{"formula": "In₂MgCa₂", "sg": "#12", "xc": "r2SCAN", "interband ε2 (0.5 eV)": 56, "interband ε2 (0.75 eV)": 26, "interband ε2 (1 eV)": 21, "interband ε2 (1.25 eV)": 22, "interband ε2 (1.5 eV)": 31, "interband ε2 (2 eV)": 14}
{"formula": "RhRuMgPu", "sg": "#216", "xc": "r2SCAN", "interband ε2 (3 eV)": 18, "interband ε2 (5 eV)": 9.9}